compound & space group & system & method & remark & result \\
\hline
CdZnSn2Sb4 & I-4 & - & LDA & - & calculated band gap 0.0 eV \\
Ba2MnZn2As2O2 & I4/mmm & - & r2SCAN & - & mean linear thermal expansion at 300 K 15.8 ppm/K; fully quasi harmonic thermal expansion at 300 K 18.0 ppm/K; electrons part of thermal expansion -0.1 ppm/K; mean Gruneisen parameter at 300 K 1.48; thermal pressure at 300 K 3.0 MPa/K; zero point swelling 0.54 % of volume \\
AgZnF3 & R-3c & - & r2SCAN shifted to the HSE06 gap & - & refractive index at long wavelengths 1.64; electronic permittivity 2.68; refractive index at 589 nm 1.65; birefringence at long wavelengths 0.000; birefringence at 589 nm 0.001; Abbe number 54 \\
ScNi7 & P-6m2 & - & r2SCAN & - & net magnetic moment 0.4 μB per atom \\
YSc4Pd5 & P4/mmm & - & r2SCAN & - & elastic constant (C11) 168 GPa; elastic constant (C12) 92.2 GPa; elastic constant (C13) 84.0 GPa; elastic constant (C33) 187 GPa; elastic constant (C44) 37.9 GPa; elastic constant (C66) 41.2 GPa \\
CuAu(101) coating on WO2(100) & - & - & r2SCAN+rVV10 & - & work of separation 1.41 J/m²; work of adhesion (at most twice the metal's surface energy) 1.41 J/m²; contact angle 90 degrees; spacing 1.96 Å \\
YInSe2 & R-3m & - & r2SCAN + SOC & The undoped crystal's own electrons and holes change the coefficient by 10 μV/K or more up to 10¹⁸ per cm³ at 900 K, and the second set's often at heavier doping and lower temperature too. Those values hang on the gap, and on giving electrons and holes the same relaxation time. r2SCAN usually makes a gap too narrow. HSE06 gives these bands a gap of 1.15 eV & undoped Seebeck coefficient with scattering by density of states (600 K) 716 μV/K; undoped Seebeck coefficient with scattering by density of states (900 K) 472 μV/K \\
Au2Ga & Cmc21 & - & r2SCAN & - & permittivity at 633 nm (ε1) -23; permittivity at 633 nm (ε2) 32 \\
La2Pd3In5 & Cmc21 & - & r2SCAN & - & plasma frequency 2.97 eV; rms Fermi velocity 3.80 ×10⁵ m/s; resistivity times mean free path 22.7 ×10⁻¹⁶ Ω m²; lowest plasma frequency 2.08 eV; highest plasma frequency 4.00 eV; resistivity times mean free path along best axis 13.2 ×10⁻¹⁶ Ω m² \\
Nd2Te4O11 & C2/c & - & r2SCAN & - & elastic constant (C44) 37.1 GPa; elastic constant (C55) 41.7 GPa; elastic constant (C66) 45.2 GPa; elastic constant (C15) -17.1 GPa; elastic constant (C25) -10.7 GPa; elastic constant (C35) -19.3 GPa \\
(110)-oriented AgSn4Se5 surface & I4/m & 6.5 Å film & PBEsol & - & work function 4.3 eV \\
MnPdAsO6 & C2/c & - & r2SCAN+U & elastically unstable & elastic constant (C46) 56.4 GPa \\